DFT results

| Formula | Space group | Method | Result |
|---|---|---|---|
| Ca2 Ni1 P1 | Amm2 | DFT-r2SCAN | cell volume V (8 atoms) 173.1 Å³ |
| Br5 Pd1 Tl3 | Immm | r2SCAN+rVV10 | cell volume V (Z = 2) 582.1 Å³ |
| In4YSc3N8 | P3m1 | revTPSS | cell volume V 247.7 Å³; number of formula units Z 1 |
| Ge1 Ir1 La1 | I4₁md | DFT-r2SCAN | cell volume V 272.4 Å³; number of atoms in the cell 12 |
| PbF2 | Fm-3m | DFT-PBEsol | cell volume V 204.5 Å³; number of formula units Z 4 |
| LaSc3As4S4 | Pm | DFT-r2SCAN | cell volume V (12 atoms) 251.6 Å³ |
| S1 Se3 Sn2 | Fmm2 | DFT-HSE06 | cell volume V (24 atoms) 598.6 Å³ |
| Al1 B1 Ga3 N5 | R3m | HISS+SOC | cell volume V (hexagonal axes, Z = 3) 297.7 Å³; volume per atom 9.925 Å³ |